Computed values

Q: What does DFT-r2SCAN give for amorphous Al0.86Nb0.09W0.05O1.67 (remark: a learned potential made the glass)?
A: The static dielectric constant is 10.143.

Q: What does r2SCAN+rVV10 give for amorphous As0.05Te0.58S0.37 (remark: a learned potential made the glass)?
A: The static dielectric constant is 27.3.

Q: What does DFT-r2SCAN give for amorphous Si0.31As0.12Se0.57 (remark: a learned potential made the glass)?
A: The static dielectric constant is 6.79.

Q: What does DFT-r2SCAN give for amorphous Si0.9B0.1O1.95 (remark: a learned potential made the glass)?
A: The static dielectric constant is 3.630.